Computed values

Crystal	Symmetry	Functional	Result
SmZnTl	P6<sub>3</sub>/mmc	r2SCAN	volumetric mass density 9.73 g/cm³; ΔE vs. competing phases 47 meV per atom; DOS at the Fermi level 0.39 per eV per atom
ZnMnF<sub>5</sub>	P-1	r2SCAN	volumetric mass density 4.14 g/cm³; ΔE vs. competing phases 69 meV per atom; cohesive energy (E<sub>coh</sub>) 3.97 eV/atom
YGaGeO<sub>5</sub>	P2<sub>1</sub>	r2SCAN	volumetric mass density 5.88 g/cm³; cohesive energy (E<sub>coh</sub>) 5.74 eV/atom
YCo12	I4/mmm	r2SCAN	volumetric mass density 8.42 g/cm³; ΔE vs. competing phases 9 meV per atom; cohesive energy (E<sub>coh</sub>) 4.72 eV/atom; DOS at the Fermi level 0.79 per eV per atom
Li<sub>6</sub>TiSi<sub>2</sub>O<sub>9</sub>	Cmc2<sub>1</sub>	r2SCAN	volumetric mass density 2.63 g/cm³; cohesive energy (E<sub>coh</sub>) 5.47 eV/atom
BaCuSi	P6<sub>3</sub>/mmc	r2SCAN	volumetric mass density 5.04 g/cm³; cohesive energy (E<sub>coh</sub>) 3.84 eV/atom; DOS at the Fermi level 0.66 per eV per atom
MnRuF<sub>7</sub>	P3m1	r²SCAN+U	volumetric mass density 3.39 g/cm³; ΔE vs. competing phases 57 meV per atom
Ba<sub>3</sub>I<sub>2</sub>F<sub>4</sub>	I4/mmm	r2SCAN	volumetric mass density 5.15 g/cm³; ΔE vs. competing phases 11 meV per atom; cohesive energy (E<sub>coh</sub>) 4.87 eV/atom